Calculated properties

r2SCAN+rVV10 run on Ir(110) (Fm-3m)/Ra(110) (Im-3m) finished: work of interfacial separation = 2.82 J m-2, shortest film–substrate distance = 3.07 Å, ΔΦ (Ir relative to Ra) = 2.93 eV
DFT (PBEsol) run on Cr3Si-type Mo3Sn, Al substituting for Mo (AlMo), 1 in 24 finished: DOS within ~0.4 eV of E_F = 0.573 states/eV per atom
HSE06 hybrid DFT run on C13H8ClCuN5O in P21/m, #11 finished: calculated direct gap E_g^dir = 3.61 eV
r2SCAN meta-GGA run on PtScZn4 in P6/mmm, #191 finished: bulk modulus B_0 = 119 GPa